First-principles data

## MnPaSbO6 (P-31c)
r2SCAN+U results
minimum antimony–oxygen bond distance d_min: 2.00 Å
minimum protactinium–oxygen bond distance d_min: 2.20 Å
minimum manganese–oxygen bond distance d_min: 2.26 Å